First-principles data

Hf2CoPdGe2 (P3m1, trigonal)
functional: MACE-MPA-0 (machine-learned potential)
remark: without LO-TO splitting
top zone-centre optical mode: 232 1/cm

Sr4TiRuO8 (Cmmm, orthorhombic)
functional: DFT-r2SCAN
remark: without LO-TO splitting
top zone-centre optical mode: 792 1/cm

ordered Mg0.25Zn0.75Te (I-42m, tetragonal)
functional: r²SCAN+rVV10
remark: without LO-TO splitting
top zone-centre optical mode: 265 1/cm

SrMgO2 (Cmcm)
functional: DFT-PBEsol
remark: without LO-TO splitting
top zone-centre optical mode: 663 1/cm

ordered GeS0.25Se0.25Te0.5 (R3m, rhombohedral)
functional: DFT-r2SCAN
remark: without LO-TO splitting
top zone-centre optical mode: 238 1/cm

Ba2SrUO6 (P21/c, monoclinic)
functional: DFT-r2SCAN
remark: without LO-TO splitting
top zone-centre optical mode: 713 1/cm

Li2SOH2 (Pmn21, orthorhombic)
functional: DFT-PBEsol
remark: without LO-TO splitting
top zone-centre optical mode: 3576 1/cm